hybrid DFT (HSE06) gives α-Ga4GeO8 (space group C2/m) a calculated energy band gap of 4.18 eV.

r²SCAN+rVV10 predicts that orthorhombic ScOCl (space group Pmmn, #59) has a B/G of 1.47, a longitudinal speed of sound of 5.13 km/s, a transverse speed of sound of 3.06 km/s, an average sound velocity of 3.39 km/s, a ΘD of 382 K and a lower limit of lattice thermal conductivity of 0.90 W/(m·K).